Computed values

ilmenite-type ZnTiO3 by HISS => calculated smallest direct gap 5.556 eV [expt.: band gap = 3.1 eV]
Fe3S [#82] by r²SCAN => volume 12 Å³ per atom
AgHgPO4 [#43] by r2SCAN + spin-orbit coupling => valence spin splitting 17 meV, conduction spin splitting 0.00 meV, conduction spin splitting coefficient α 0.09 eV Å
TaV2C2 [R-3m] by r2SCAN+rVV10 => density of states within about 0.2 eV of the Fermi level 0.495 states/eV per atom
InAl5P6 [#21], neutral P vacancy (next to 4 Al), calculated in a cell of 24 atoms by HSE (remark: doubtful: the moment doesn't fit the electron count, so bands are partly filled on this k-mesh) => calculated widest gap near the Fermi level 0.945 eV, calculated gap between filled and empty levels 0.000 eV, net spin moment of the cell 0.750 μB, largest spin moment on one atom 0.051 μB
ordered Zr2In0.5Ga0.5 [#124] by r²SCAN => states at the Fermi level per eV per atom of its element (Zr 4d) 1.06, states at the Fermi level per eV per atom of its element (In 5s) 0.027, states at the Fermi level per eV per atom of its element (In 5p) 0.34, states at the Fermi level per eV per atom of its element (Ga 4s) 0.019, states at the Fermi level per eV per atom of its element (Ga 4p) 0.34
CdS [#160] by r2SCAN+rVV10 => elastic constant (C11) 86.4 GPa, elastic constant (C12) 54.9 GPa, elastic constant (C13) 47.4 GPa, elastic constant (C33) 94.8 GPa, elastic constant (C44) 13.8 GPa, elastic constant (C14) 2.6 GPa
BaInGaF6 [P3m1], self-trapped electron by r²SCAN => trapping energy 1.30 eV, level below conduction band 3.74 eV, distortion energy 2.44 eV, hopping barrier 0.89 eV
α-Al2O3 [#167], F on the O site neighboring F on the O site by HSE => binding energy (positive if they attract) (Fermi level at the valence band's top) -0.40 eV, binding energy (positive if they attract) (Fermi level at mid-gap) -0.40 eV, binding energy (positive if they attract) (Fermi level at the conduction band's bottom) 1.00 eV, binding energy (positive if they attract) (between neutral defects) 2.49 eV
AuPuBr6 [#12] by r2SCAN+rVV10 => distance to the next valence band of its spin 0.41 eV
Y2TeSe2 [#71], H interstitial, at the chemical potential limit most favorable to the defect by r2SCAN+rVV10 with HSE06 band edges => formation energy with Fermi level in mid gap 1.35 eV
EuTmCuS3 [Cmcm] by PBEsol+U => static permittivity 16
Sr2LaInTe4 [#10] by r2SCAN+rVV10 => elastic constant (C11) 61.7 GPa, elastic constant (C12) 16.8 GPa, elastic constant (C13) 29.3 GPa, elastic constant (C22) 63.0 GPa, elastic constant (C23) 27.7 GPa, elastic constant (C33) 57.0 GPa
KGdS2 [#166], 600 K by r2SCAN+rVV10 => lattice thermal conductivity (a) 2.9 W/(m K), lattice thermal conductivity (b) 2.9 W/(m K), lattice thermal conductivity (c) 1.4 W/(m K)
KTlLa4O4Te3 [#65] by r²SCAN => volume 25 Å³ per atom
orthorhombic BiSbSe3 [#62], Sn on the Sb site by r2SCAN+rVV10 with HSE06 band edges (remark: further charges may be stable) => zero phonon line (electron capture at charge 0) 0.85 eV, relaxation energy (electron capture at charge 0) 0.37 eV, mean phonon energy (electron capture at charge 0) 15 meV, lower bound on the Huang Rhys factor (electron capture at charge 0) 24.6, classical barrier to nonradiative capture (electron capture at charge 0) 0.16 eV, emission peak if radiative (electron capture at charge 0) 0.48 eV